* Ta3Nb2Ag in P4/mmm: SevenNet-l3i5 (machine-learned potential) (remark: doubtful: it relaxed to a cell whose proportions differ from the given one's by over 8%) elastic constant C$_{44}$ 43.72 GPa, polycrystalline Poisson's ratio ν (Hill average) 0.418, polycrystalline longitudinal sound velocity 4.228 km/s, polycrystalline transverse sound velocity 1.583 km/s, Debye temperature Θ$_{D}$ from the average sound velocity 202.9 K
* kyanite-type Al$_{2}$GeO$_{5}$ in #2: r²SCAN+SOC SOC-induced valence-band spin splitting 0.00 meV, valence-band spin-splitting coefficient α 0.00 eV Å, magnitude of the conduction-band spin splitting 0.00 meV, conduction band spin splitting parameter α$_{c}$ 0.00 eV Å
* GaRhV$_{2}$ in #139, indium atom occupying a gallium lattice site, 1 in every 8 substituted: HSE12s density of electronic states g(E) within roughly 0.4 eV on either side of the Fermi level 0.427 states/eV per atom
* BiNS$_{2}$F$_{6}$ in #65, [100], [010] shear strain component = +0.75%: PBEsol+D3 (remark: doubtful) m$_{h}$* (harmonic average over directions) 3.109 m0
* rock-salt ThN: r²SCAN D(E$_{F}$) with spin-orbit interaction 0.50 per eV per atom
* BiSn$_{4}$Au$_{3}$Ba$_{2}$ in #115: r²SCAN E$_{form}$ -0.55 eV per atom
* gamma-Si$_{3}$N$_{4}$, phosphorus atom occupying a nitrogen lattice site, under the most favorable growth conditions for the defect: r²SCAN with HSE06 band edges (remark: further charges may be stable) E$_{form}$ at the VBM (q = +3) 0.96 eV, E$_{form}$ at the VBM (q = +2) 2.09 eV, E$_{form}$ at the VBM (q = +1) 3.32 eV, E$_{form}$ at the VBM (q = 0) 5.11 eV, E$_{form}$ at the VBM (q = -1) 9.60 eV
* BiAs3S6 in P21/m: r²SCAN+SOC SOC-induced valence-band spin splitting 0.00 meV, valence-band spin-splitting coefficient α 0.00 eV Å, magnitude of the conduction-band spin splitting 0.00 meV, conduction band spin splitting parameter α$_{c}$ 0.00 eV Å
* Hg4SeS3 in Pmn21, Se vacancy: HSE06 (remark: further charges may be stable) ε(+1/+2) − E$_{v}$ 0.31 eV, E$_{c}$ − ε(+1/+2) 0.00 eV, ε(0/+1) − E$_{v}$ 0.31 eV, E$_{c}$ − ε(0/+1) 0.00 eV
* C15 Cr$_{2}$Zr in #227: r²SCAN+rVV10 E$_{form}$ 0.12 eV per atom
* IrPbRbH$_{6}$ in #156: LDA m$_{e}$* 0.76 m0
* Zr8Co2IrCu in C222, (001) surface, ending in half a plane of Zr over Zr: r²SCAN mean surface energy γ 1.86 J/m², azimuthally averaged mean surface stress (tensile > 0) 1.6 N/m
* Sr2Ca5Sn3N2 in Cmmm: r²SCAN E$_{form}$ -0.90 eV per atom
* NbMg$_{2}$LaN$_{4}$ in #31, at a temperature of 300 K: r²SCAN ω at 50% κ$_{ph}$ accumulation (100 nm grains) 73 cm-1, ω at 90% κ$_{ph}$ accumulation (100 nm grains) 270 cm-1
* delafossite CuYO$_{2}$ in #166: r²SCAN occupation n_4d per Y atom 1.2, barycentre of the filled part of the Y 4d band referenced to the valence band edge E$_{v}$ -3.80 eV, occupation n_3d per Cu atom 9.6, barycentre of the filled part of the Cu 3d band referenced to the valence band edge E$_{v}$ -1.00 eV, occupation n_2p per O atom 5.0, barycentre of the filled part of the O 2p band referenced to the valence band edge E$_{v}$ -3.65 eV
* SnCoCu$_{2}$S$_{4}$ in #121: HSE06, corrected for spin-orbit coupling E$_{form}$ -0.57 eV per atom
* CdGe$_{2}$O$_{5}$ in #2: r²SCAN Fröhlich α (electrons) 1.46, polaron binding energy for electrons 90 meV, polaron effective mass m*$_{p}$ (electron) 0.35 m0, Fröhlich coupling constant α for holes 6.85, average LO phonon energy 60 meV
* orthorhombic CaTiO3 in Pnma, Ti 2p core level, reference: titanium, in space group 194: r²SCAN binding energy E$_{B}$ (E$_{VBM}$ = 0) 455.05 eV, core-electron binding energy shift (ΔCEBE) 1.25 eV, core-level shift in the initial-state approximation -0.51 eV, final-state contribution to the core-level shift 1.76 eV
* black dioptase (CuSiO$_{3}$): r²SCAN shifted to the HSE06 gap long-wavelength limit of the optical refractive index n$_{∞}$ 1.58, clamped-ion dielectric permittivity ε(∞) 2.50, refractive index at 589 nm 1.61, double refraction at long wavelengths 0.059, birefringence (λ = 589 nm) 0.070, reciprocal dispersive power 30
* AlCoCu$_{2}$O$_{4}$ in #164: r²SCAN m$_{e}$* 1.38 m0
* anatase TiO$_{2}$ in #141, oxygen–titanium divacancy: r²SCAN (remark: the host may rearrange around v_O–v_Ti(+1); the host may rearrange around v_O–v_Ti(0)) metastable ε(0/+1) − E$_{v}$ 0.91 eV
* V$_{2}$NbO$_{7}$ in #205: r²SCAN bulk modulus B$_{0}$ 85 GPa
* SnPr$_{3}$ in #221: PBEsol+SOC magnetic moment per atom 1.96 μB/atom
* ordered Mg$_{0.25}$Zn$_{0.75}$Se in #215, zinc on the selenium site: DD-RSH-CAM ε(+1/+2) − E$_{v}$ 2.10 eV, E$_{c}$ − ε(+1/+2) 1.23 eV, ε(0/+1) − E$_{v}$ 2.24 eV, E$_{c}$ − ε(0/+1) 1.10 eV, ε(-1/0) − E$_{v}$ 2.97 eV, E$_{c}$ − ε(-1/0) 0.37 eV